Computed values

Within r²SCAN, AgGaPH (P3m1) is found to have a unit cell volume of 64.20 Å³ and a number of atoms in the cell of 4.
TiV$_{2}$NbO$_{8}$ (Pm) was studied in GGA-PBEsol, where its conventional cell volume (12 atoms) equals 197.0 Å³.
RbK(NO3)2 (R3m) was studied in r²SCAN, where its unit cell volume (hexagonal axes) equals 489.9 Å³ and its number of formula units Z equals 3.
CdZn$_{2}$S$_{3}$ (P3m1) was studied in GGA-PBEsol, where its cell volume V (6 atoms) equals 125.9 Å³.
Within RPBE, CaCl2 (Fm-3m) is found to have a unit cell volume of 323.7 Å³ and a number of atoms in the cell of 12.
lonsdaleite-type Sn was studied in GGA-PBEsol, where its volume of the conventional unit cell (4 atoms) equals 138.5 Å³.
LaAuS$_{2}$ (P2$_{1}$/m) was studied in PET-OMat-S (machine-learned potential), where its volume of the conventional unit cell equals 252.9 Å³ and its number of formula units Z equals 2.
TbTm4OsTe4 (C2/m) was studied in r²SCAN+rVV10, where its unit-cell volume equals 555.4 Å³, its number of formula units Z equals 2 and its volume per atom equals 27.77 Å³.
Ag$_{2}$In (Pnma) was studied in GGA-PBEsol, where its unit cell volume (Z = 4) equals 218.9 Å³ and its volume per atom equals 18.24 Å³.
Within r²SCAN, BaSr$_{2}$Sc$_{4}$O$_{9}$ (R$\bar{3}$m) is found to have a volume of the unit cell (hexagonal axes, 48 atoms) of 678.4 Å³ and a volume per atom of 14.13 Å³.
Within GGA-PBEsol, BaAgGe (P4/nmm) is found to have a conventional cell volume of 159.2 Å³, a number of formula units Z of 2 and a volume per atom of 26.54 Å³.
PdPt$_{2}$Sb$_{2}$ (R$\bar{3}$m) was studied in r²SCAN, where its unit cell volume (hexagonal axes) equals 299.1 Å³ and its number of atoms in the cell equals 15.